First-principles data

Crystal, Space group, Case, Method, Remark, Result, experimental value
rhombohedral rubidium niobate, R3m, at the lattice parameters of KNbO₃, MN15, -, calculated VBM–CBM gap 5.4 eV, -
TmAgGe, P-62m, -, r²SCAN, -, spectral position of the reflectivity minimum 450 nm; minimum reflectance of the dip 46 %, -
rocksalt cadmium sulphide, Fm3̄m, -, SCAN0, -, calculated VBM–CBM gap 2.1 eV, CdS (phase not stated): band gap 2.4 eV (bulk crystal)
BaTiO₃(100) [Amm2] with a MoS₂(0001) [P6₃/mmc] overlayer, -, -, r2SCAN+rVV10 with HSE06 band edges, -, valence-band edge of MoS₂ above that of BaTiO₃ 1.45 eV; conduction-band edge of MoS₂ above that of BaTiO₃ -0.62 eV, -
Cs3TlMn2Cl8, P-3m1, -, r2SCAN+U+rVV10, -, formation energy relative to the convex hull 81 meV atom⁻¹; calculated density 3.47 g/cm^3; ΔEf with SOC -1.816 eV/atom, -
Ca2YbSbO6, Pc, -, r2SCAN shifted to the HSE06 gap, -, zero-frequency electronic refractive index 1.77; high-frequency dielectric constant ε∞ 3.15; refractive index at 589 nm 1.79; Δn (long-wavelength limit) 0.028; refractive-index anisotropy at 589 nm 0.029; constringence 64, -
orthorhombic Rh₅Pt, Cmmm, -, SevenNet-0 (machine-learned potential), -, B0 261 GPa, -
cubic ScCo₄Sn, F4̄3m, -, r²SCAN, -, modulus of the Sc atomic spin moment with SO coupling 0.31 Bohr magnetons; modulus of the Co atomic spin moment with SO coupling 1.93 Bohr magnetons; total spin magnetization with SOC 6.96 μB per formula unit, -
tetragonal NaLi₃SiO₄, I4₁/a, "N(O), at (0.05, 0.42, 0.7), Wyckoff 16f", HSE06, -, charge-state transition level (+/0) referenced to the VBM 1.47 eV; donor ionization energy (+/0) 5.01 eV; acceptor ionization energy (0/-) 3.12 eV; charge-state transition level (0/-) under the CBM 3.35 eV, -
tetragonal MgHg₃Se₄, I4̄2m, holes, r2SCAN + spin-orbit coupling, "The undoped crystal's own electrons and holes change the coefficient by 10 μV/K or more up to 10¹⁹ per cm³ at 600 K and up to 10²⁰ at 900 K, and the second set's often at heavier doping and lower temperature too. Those values, of which some even have their sign reversed, hang on the gap, and on giving electrons and holes the same relaxation time. r2SCAN usually makes a gap too narrow. HSE06 gives these bands a gap of 0.69 eV", peak relaxation-time-normalized power factor at 300 K 8.9 ×10¹⁰ W/(m K² s); peak relaxation-time-normalized power factor at 600 K 31 ×10¹⁰ W/(m K² s); peak relaxation-time-normalized power factor at 900 K 54 ×10¹⁰ W/(m K² s), -
Sc6SeTe8, P3m1, -, r2SCAN+rVV10, -, calculated density 5.140 g/cm^3; mean nearest-neighbour distance 2.849 Å; lattice parameter a 4.105 Å; unit-cell parameter c 30.32 Å; average distance from the Sc site to its 6 nearest neighbors 2.925 Å, -
rhombohedral GaCrF₆, R3̄, -, r2SCAN+U and HSE06, -, frequency ω of the strongest infrared-active mode 555 cm^-1; integrated intensity of the strongest infrared absorption band 1137 km/mol; infrared intensity sum 2685 km/mol; largest ωLO among the polar modes 696 cm^-1, -
1:2 ordered perovskite barium magnesium niobate, -, -, GW (G0W0@r2SCAN), -, calculated VBM–CBM gap 4.7 eV, -
olivine-type Mn₂GeSe₄, -, -, r2SCAN and PBEsol+U, -, largest ωLO among the polar modes 304 cm^-1, -
hexagonal La₃CoAl₃Sn₂, P6̄2m, -, r²SCAN, -, absolute value of the nuclear quadrupole coupling constant of cobalt 41.7 MHz; position of the highest-frequency peak in the cobalt NQR spectrum 8.94 MHz; electric field gradient Vzz at Al -2.13 ×10²¹ V/m²; EFG asymmetry parameter η at the Al site 0.32; absolute value of the nuclear quadrupole coupling constant of aluminum 7.54 MHz; position of the highest-frequency peak in the aluminum NQR spectrum 2.22 MHz, -
hexagonal HfRuP, -, -, r²SCAN, -, spectral position of the reflectivity minimum 700 nm; minimum reflectance of the dip 48 %, -
orthorhombic Mg₂Ga₂O₅, Pmma, -, r²SCAN, -, magnetic moment 0.0 μB/atom, -
Sc2O3, Ia-3, "Mg migration by the vacancy mechanism, bixbyite, on Sc's site, paired with a vacancy of Sc, charge -4", HSE06, "The guest and the vacancy have formal charges of one sign, so they may repel, and be kept together only by the definition", Em (3D) 2.36 eV; energy at the top of the highest solute-atom jump 1.86 eV, -
CrBr₃(0001) [R3̄] with a LaGa₂(0001) [P6/mmm] overlayer, -, -, r2SCAN+rVV10, -, closest atomic contact across the interface 2.90 Å; dipole-induced potential shift at the interface -2.24 eV, -
hexagonal CsGdTe₂, P6₃/mmc, -, r2SCAN+rVV10, -, magnetic moment 0.0 μB/atom, -
amorphous Sn76Ga24 oxide, -, -, r2SCAN+rVV10, a learned potential made the glass; this method failed its lab check; its conductivities tend to be low, κAF at 100 K 0.441 W/(m K); κAF at 150 K 0.596 W/(m K); κAF at 200 K 0.705 W/(m K); κAF at 250 K 0.783 W/(m K); κAF at 400 K 0.905 W/(m K); κAF at 500 K 0.943 W/(m K), -
rhombohedral Cu₂Ti₃Sb(PO₄)₆, R3, -, r2SCAN+U, -, formation energy relative to the convex hull 59 meV atom⁻¹; calculated density 3.54 g/cm^3; ΔEf with SOC -2.424 eV/atom, -
LuInO3, P63cm, -, r²SCAN, -, frequency ω of the strongest infrared-active mode 263 cm^-1; integrated intensity of the strongest infrared absorption band 1448 km/mol; infrared intensity sum 3315 km/mol; largest ωLO among the polar modes 645 cm^-1, -
monoclinic PmTbIn₂Te₄, P2/m, -, r2SCAN+rVV10, -, "ε″ (interband, 3 eV) 19; ε″ (interband, 5 eV) 11", -